formula & space group & system & method & remark & defect formation energy E^f for a mid-gap Fermi level [eV] \\
\hline
Ge (germanium) & - & Ru interstitial defect, in the growth limit that most favours this defect & r²SCAN with HSE06 band edges & further charges may be stable & 3.98 \\
orthorhombic LaLuO$_{3}$ (lanthanum lutetium oxide) & Pnma, no. 62 & vanadium-for-Lu substitution, in the growth limit that most favours this defect & r²SCAN with HSE06 band edges & - & 0.62 \\
hexagonal In$_{3}$PO$_{4}$ & P6$_{3}$, no. 173 & Mg-for-In substitution, in the growth limit that most favours this defect & r²SCAN with HSE06 band edges & - & 1.92 \\
monoclinic ordered Mg$_{0.25}$Zn$_{0.75}$O & Cm, no. 8 & Zn-on-Mg antisite defect, in the growth limit that most favours this defect & r²SCAN with HSE06 band edges & Its formation energy is below zero at every Fermi level, so either the crystal takes up this defect in bulk, or a competing phase that would limit it isn't listed & -0.11 \\